Within DFT (r2SCAN), WGeSi [No. 107] is found to have a density of electronic states g(E) within roughly 0.2 eV on either side of the Fermi level of 0.102 states/eV per atom.
CuNi(SeO3)2 [No. 14] was studied in r²SCAN+U, where its heat of formation equals -0.95 eV atom⁻¹.
PdTe2 [P-3m1] (at 3 GPa) was studied in DFT (PBEsol), where its volume strain εV equals -3.916 %.
Ni3B12S8(02-21) surface [No. 166] (NSP calculation) was studied in DFT (r2SCAN), where its surface energy per unit area equals 1.20 J/m².
ordered Ca3GeSe1.5S2.5 [No. 160] was studied in DFT (r2SCAN), where its me* equals 0.25 m0.
Within HSEsol, MgZnSe2 [R-3m] (+1% biaxial strain in the (0001) plane) is found to have a theoretical E_gap of 1.14 eV.
Within GLLB-SC, a sheet of GaSe [P-6m2] (1 layer) is found to have a directionally averaged hole effective mass (harmonic mean) of 2.799 m0.
Cs2In3 [No. 139] was studied in DFT (r2SCAN), where its density equals 4.98 g/cc, its decomposition energy ΔEd (compound minus competing phases) equals -16 meV per atom and its cohesive energy equals 2.02 eV atom⁻¹.
AgCuAl2 [No. 156] was studied in DFT (r2SCAN), where its lowest ω_opt(Γ) (< 0 if imaginary) equals 71.08 cm-1.
Within r²SCAN, for the best-conducting or the mean polarisation, B2 RuGa [No. 221] is found to have an energy of the lowest-lying plasmon mode for the most conducting or the mean polarization of 1.95 eV.
Within r²SCAN+rVV10, Cs2AgMnCl6 [No. 225] is found to have a maximum local magnetic moment of 3.92 μB, a μ_0M_s of 0.18 T, a magnitude of the spin polarization at the Fermi level of 100 % and an energy of the lowest non-ferromagnetic order relative to the ferromagnetic state of 68 meV per magnetic atom.
Within hybrid DFT (HSE06), potassium metaaluminate (KAlO2) [No. 122] is found to have a theoretical E_gap of 5.75 eV.
defect chalcopyrite HgAl2Se4 was studied in DFT (r2SCAN), where its heat of formation equals -0.83 eV atom⁻¹.
Within r²SCAN+rVV10, Sr3As10P4 [No. 14] is found to have a volume of 25.4 Å3/atom.
Ti2Ag [No. 139] ((001) biaxial strain, ε∥ = +3%, ε⊥ = 0) was studied in DFT (PBEsol), where its basal-plane ρe-ph at 300 K equals 28.27 uOhm cm, its phonon-limited resistivity along the c axis at 300 K equals 18.22 uOhm cm, its electron-phonon interaction constant lambda equals 0.284 and its conduction-electron mean free path at 300 K equals 7.058 nm.
Within DFT (r2SCAN), LaAl2Sb2 [No. 164] (in the LaAl2Ge2 lattice) is found to have an average nearest-neighbor distance of 2.655 angstrom and a mean distance between the antimony site and the 4 closest atoms of 2.564 angstrom.
wurtzite carborundum ((10-10) biaxial strain, ε∥ = +1%, ε⊥ = 0) was studied in Tersoff (force field), where its ΔE vs. the undeformed cell equals 3.678 meV per atom and its mean in-plane stress σ∥ (positive = tensile) equals 5.721 GPa.
Within r²SCAN, averaged at 300 K, AlAsS4 [No. 82] is found to have a mean hole effective mass mh* of 1.69 m0.
Within DFT (PBEsol), C54 titanium disilicide (-1% equibiaxial strain in (001)) is found to have an electron-phonon interaction constant lambda of 0.260 and a conduction-electron mean free path at 300 K of 12.95 nm.
Within r²SCAN+U, Fe2(PO4)(OH) [No. 157] is found to have a maximum local magnetic moment of 3.46 μB, a μ_0M_s of 0.00 T and an energy of the lowest non-ferromagnetic order relative to the ferromagnetic state of -13 meV per magnetic atom.
Within DFT (PBEsol), ZrTaC2 [No. 166] is found to have a bulk modulus of 289 GPa.
Within DFT-LDA, ordered Mo0.5W0.5C [No. 26] (superlattice with 2/2 periodicity) is found to have a theoretical E_gap of 0.00 eV. Experiment gives Mo0.5W0.5C (hexagonal, P-6m2) a band gap of 0 eV (a metal, no gap).
Mn3O4 [I41/amd] (+2% biaxial strain in the (100) plane, other dimensions held) was studied in DFT (PBEsol) (remark: not the ground state), where its total magnetic moment per atom equals 1.85 μB/atom. Experimentally, unstrained Mn3O4 (body-centred tetragonal, I41/amd) has a saturation moment per atom of 0.264 μB (0 K).
Within DFT (r2SCAN), Ba4Pd3Si5 [No. 25] is found to have a density of 5.46 g/cc, a decomposition energy ΔEd (compound minus competing phases) of 175 meV per atom, a cohesive energy of 4.20 eV atom⁻¹ and a total DOS at the Fermi energy of 0.69 per eV per atom.
Within DFT (PBEsol), yttrium monoaluminate (YAlO3) [No. 155] is found to have a static εr of 18.0. In experiments on YAlO3 (Pnma), the static permittivity is 15.7 (at 10 GHz).
Within hybrid DFT (HSE06), β-As2Te3 [R-3m] is found to have a theoretical minimum direct energy gap of 0.60 eV. As measured, As2Te3 (C2/m) has a band gap of 1.0 eV (298 K).
ordered SrHf0.5Ti0.5O3 [No. 38] (-0.8% equibiaxial strain in (010)) was studied in DFT (PBE), where its directionally averaged hole effective mass (harmonic mean) equals 1.248 m0.
Within DFT (PBEsol), Ti3ZnC [No. 221] (wavelength: 633, thickness: 10) is found to have a lowest plasma energy Ep over electric-field directions of 3.41 eV, a plasma frequency anisotropy ωp,mid/ωp,max along the principal axes of 1, a reflectance (633 nm) of 50 %, a negative of the ratio of the real to the imaginary part of the permittivity at 633 nm of 0.00, a L* colour parameter of 81 and a CIELAB red–green component of -7.
rhombohedral beta-CuCNS was studied in DFT (PBEsol), where its static εr equals 5.7.
Within DFT (r2SCAN), beta′-TiCu4 is found to have a spin polarization of the current (negative for minority spin) of 0.0 %, a ħω_p (minimum over directions) of 2.82 eV, a largest plasma energy ħω_p along any direction of 3.99 eV, a ρλ of 18.9 10⁻¹⁶ Ω m², a resistivity–mean free path product along the most favorable axis of 12.1 10⁻¹⁶ Ω m² and a resistivity times electron mean free path along the axis where the product is largest of 26.1 10⁻¹⁶ Ω m².
Y2GeTe7 [No. 65] was studied in r²SCAN+D4, from the optical spectrum, where its ħω_p (Drude) equals 5.27 eV.
Cs3P2Br4Cl5 [P1] was studied in DFT (r2SCAN), where its directionally averaged hole effective mass (harmonic mean) equals 1.094 m0 and its formation energy referenced to the P-3m1 phases of Cs3P2Cl9 and Cs3P2Br9 equals 2.384 meV per atom.